[DFT-HSE06] RbKCrO₃ (space group P1̄, triclinic): sizes of the largest moments within atomic spheres (Cr) = 1.59 μB
[DFT-HSE06] AgCu₂F₅ (space group Cmcm, orthorhombic): sizes of the largest moments within atomic spheres (Cu) = 0.81 μB